Computed values

1. Ti2Co2Ag in P4/mbm: PET-OMat-S (machine-learned potential) unit cell volume (10 atoms) 141.2 Å³, volume per atom 14.12 Å³
2. rhombohedral NaAl(CO3)2 in R-3, rhombohedral: DFT-r2SCAN cell volume V (hexagonal axes) 290.7 Å³, number of atoms in the cell 30
3. orthorhombic Ga4P3Sb in Amm2, orthorhombic: LC-ωPBE unit cell volume 340.3 Å³, number of formula units Z 2
4. tetragonal ScPt5Zn4 in P4/mmm, tetragonal: PET-OMAD-S (machine-learned potential) cell volume V 144.9 Å³, number of formula units Z 1, volume per atom 14.49 Å³